First-principles data

Compound & Symmetry & Case & Method & Result \\
\hline
MgSe1−xSx (x = 0.378) & F-43m & disordered solid solution & r²SCAN+rVV10 & avg. NN spacing (Mg–Se) 2.56 Å; avg. NN spacing (Mg–S) 2.46 Å \\
Sc2Te1.125Se1.875 & Fddd & random alloy & r²SCAN+rVV10 & avg. NN spacing (Sc–Te) 2.89 Å; avg. NN spacing (Sc–Se) 2.72 Å \\
CdxZn1−xS (x = 0.25) & P63mc & disordered solid solution & r²SCAN+rVV10 & avg. NN spacing (Cd–S) 2.51 Å; avg. NN spacing (Zn–S) 2.34 Å \\
BaxSr1−xO (x = 0.631) & Fm-3m & disordered solid solution & r²SCAN & avg. NN spacing (Ba–O) 2.74 Å; avg. NN spacing (Sr–O) 2.64 Å \\